Calculated properties

Calculations on Heusler GaFe2Mn with WC (remark: not the ground state) yield an electronic density of states near the Fermi level (within about 0.2 eV) of 1.629 states/eV per atom, an avg. Fermi velocity v_F of 1.455 10⁵ m/s and a spin polarization near the Fermi level of 1.34 %. With DFT-r2SCAN, we obtain for cubic intermetallic Y4MgIr [F-43m] a R(450 nm) of 57 %, a R(550 nm) of 57 %, a R(633 nm) of 53 % and a R(650 nm) of 53 %. With DFT-r2SCAN, we obtain for Y4Ni3Ge12 [Pmm2] an electron occupation of the 4d subshell per yttrium atom of 2.2, an Y 4d-band center vs. E_F (occupied states) of -2.84 eV, an electron occupation of the 3d subshell per nickel atom of 8.9, a Ni 3d-band center vs. E_F (occupied states) of -2.57 eV, an electron occupation of the 4s subshell per germanium atom of 1.4 and a Ge 4s-band center vs. E_F (occupied states) of -8.95 eV. With DFT-r2SCAN, we obtain for a (001) slab of orthorhombic hafnium cobalt silicide (HfCoSi) [Pnma] (3.5 Å film) a calculated band gap of 0.00 eV. With r2SCAN+rVV10, we obtain for tetragonal Sr8Sb5S [I-4] a G-modulus of 17.9 GPa, a Young's modulus of 46.0 GPa, a negative ratio of transverse to axial strain of 0.28, a mass density of 4.69 g/cm³, a B of 35.2 GPa and an elastic anisotropy (universal index) of 0.91. Calculations on tetragonal praseodymium niobium nitride (Pr3Nb2N6) [I4/mmm] with DFT-r2SCAN yield an E_form of -1.48 eV/atom. With QSGW, we obtain for tetragonal Al3P2Sb [I-4m2] a calculated band gap of 1.85 eV. With r2SCAN+rVV10, we obtain for Cu(111) on Al2O3(11−20) (corundum structure) (remark: this method failed a lab check: a work of adhesion's change between two substrates) a work of separation of 1.09 J/m², a W_ad (capped at 2γ_metal) of 1.09 J/m² and a wetting angle of 114 degrees. Experiment gives Cu on Al2O3 a work of adhesion of 0.49 J/m² (liquid metal, sessile drop). Calculations on orthorhombic scandium telluride (Sc3Te) [Cmcm] with DFT-r2SCAN yield a mean atomic volume of 23.7 Å³/atom. With DFT-r2SCAN, we obtain for tetragonal calcium zinc nitride (Ca2ZnN2) [I4/mmm] (at 600 K) a κ_L along a in a single 100 nm grain of 3.9 W/(m K), an intragrain lattice thermal conductivity along b for a grain size of 100 nm of 3.9 W/(m K) and an intragrain lattice thermal conductivity along c for a grain size of 100 nm of 6.0 W/(m K). With DFT-HSE06, we obtain for monoclinic In4CaNa15O9F11 [Pm] a calculated fundamental gap including spin–orbit effects of 1.52 eV. Calculations on KTlSrCl6 [P-31c] with r2SCAN+rVV10 yield a potassium electric field gradient (V_zz) of 0.27 ×10²¹ V/m², a η_Q(K) of 0.00, a K quadrupolar coupling constant C_Q (absolute value) of 0.399 MHz, a frequency of the uppermost K NQR line of 0.200 MHz, a thallium electric field gradient (V_zz) of 0.164 ×10²¹ V/m² and a η_Q(Tl) of 0.00. Calculations on cubic intermetallic FeBe3 [Pm-3m] with DFT-r2SCAN yield an incompressibility of 153 GPa. With DFT-r2SCAN, we obtain for cubic intermetallic ScNi4In [F-43m] an E_form of -0.40 eV/atom. Calculations on Zn3V2O8 [Cmce] with DFT-r2SCAN yield a vanadium electric field gradient (V_zz) of 0.97 ×10²¹ V/m², a η_Q(V) of 0.86, a V quadrupolar coupling constant C_Q (absolute value) of 1.22 MHz and a frequency of the uppermost V NQR line of 0.240 MHz. With DFT-r2SCAN, we obtain for B2 RhHo(110) (RhHo-terminated, with RhHo beneath) a specific surface energy of 1.47 J/m².